DFT results

formula; space group; system; functional; remark; result
purple plague (AuAl2); -; -; rSCAN; -; density of states within about 0.4 eV of the Fermi level 0.288 states/eV per atom
AlB2; P6/mmm; -; optB86b-vdW; -; "density of states within about 0.4 eV of the Fermi level 0.125 states/eV per atom; Drude plasma energy (mean over directions) 9.047 eV; Drude plasma energy (in the basal plane) 8.397 eV; Drude plasma energy (along c) 10.22 eV; resistivity times mean free path, ρλ (mean over directions) 9.003 10⁻¹⁶ Ω m²; resistivity times mean free path, ρλ (in the basal plane) 10.75 10⁻¹⁶ Ω m²"
trigonal SnGePb10; P3m1; -; HSE06; -; density of states within about 0.4 eV of the Fermi level 0.210 states/eV per atom
MoAl; Fd-3m; Zn substituting for Al, 1 in 16; PBEsol; -; density of states within about 0.4 eV of the Fermi level 0.399 states/eV per atom
TiMoTaC3; C2/m; -; r2SCAN; -; "density of states within about 0.4 eV of the Fermi level 0.376 states/eV per atom; energy relative to the Imm2 order 3.729 meV/atom"
CrPt9Ag2; P4/mmm; spins ferromagnetic; r2SCAN; -; "density of states within about 0.4 eV of the Fermi level 0.937 states/eV per atom; spin polarisation near the Fermi level 18.67 %; largest spin moment on one atom 3.106 μB"
trigonal Sn4Ge11Si; P3m1; neutral Ge vacancy (VGe) (site 9 of 11), 48-atom simulation cell; HSE06; doubtful: a label or description may not fit the structure that was computed; density of states within about 0.4 eV of the Fermi level 0.132 states/eV per atom
triclinic Rh3Al2Pt22; P1; closely spaced dopants; optPBE-vdW; -; density of states within about 0.4 eV of the Fermi level 1.198 states/eV per atom